| Compound | Space group | System | Method | a-axis length [angstrom] | Unit-cell parameter c [angstrom] | Average nearest-neighbor distance at the 5-coordinate dopant site [angstrom] | per-atom volume change ΔV/V$_{0}$ [%] |
|---|---|---|---|---|---|---|---|
| TaNbC2 | P-6m2 | Sb substituting for Nb, 1 in 8 | DFT-r2SCAN | 3.699 | 4.470 | 2.187 | 1.103 |